Simulation summary

r²SCAN with HSE06 band edges predicts that P replacing Si (P_{Si}) in tetragonal Ag2HgSiS4 in I-42m has a (1+/0) thermodynamic transition level above the valence band edge of 1.51 eV and a (1+/0) thermodynamic transition level below the conduction band edge of 0.02 eV.
DD-RSH-CAM gives the H interstitial (H_{i}) in orthorhombic Sr2Al6O11 in Pnnm a (1+/1-) thermodynamic transition level above the valence band edge of 5.53 eV and a (1+/1-) thermodynamic transition level below the conduction band edge of 2.61 eV.
DD-RSH-CAM gives a missing S atom (v_{S}) in rock-salt lead sulfide (remark: further charges may be stable) a (2+/1+) thermodynamic transition level above the valence band edge of 0.57 eV, a (2+/1+) thermodynamic transition level below the conduction band edge of 0.00 eV, a (1+/0) thermodynamic transition level above the valence band edge of 0.57 eV and a (1+/0) thermodynamic transition level below the conduction band edge of 0.00 eV.
r²SCAN with HSE06 band edges predicts that Al replacing Si (Al_{Si}) in cubic Ru2HfSi in Fm-3m (remark: Its formation energy is below zero at every Fermi level, so either the crystal takes up this defect in bulk, or a competing phase that would limit it isn't listed) has a (0/1-) thermodynamic transition level above the valence band edge of 0.00 eV and a (0/1-) thermodynamic transition level below the conduction band edge of 0.84 eV.